Calculated properties

compound; space group; method; remark; activation barrier E_a for NH3(ads) dissociation calculated with the r2SCAN functional [eV]; r²SCAN barrier height E_b for dissociative chemisorption of gaseous NH3 [eV]; E_ads(dissociated NH3, adjacent fragments, r2SCAN) [eV]; transition-state energy E_TS for dissociative adsorption of NH3 (r²SCAN) [eV]
Ga2Cu3Sr(110) slab; #63; r2SCAN; on the Cu side of (110), N next to Cu and Sr, H to Cu; 1.06; 0.26; -1.17; 0.26